Simulation summary

Formula; Symmetry; Theory; Remark; Result
Zn7Se2S4Te; Cm; DFT-HSE06; -; "highest Gamma-point phonon wavenumber of the calculated cell 324.5 1/cm; mixing enthalpy with respect to Imm2 Zn7Se6Te and Imm2 Zn7S6Te 5.337 meV/atom"
ferrous oxide (FeO); Cmcm; DFT-r2SCAN; doubtful: the cell's symmetry or starting geometry may have kept it from a lower structure; highest Gamma-point phonon wavenumber of the calculated cell 501.8 1/cm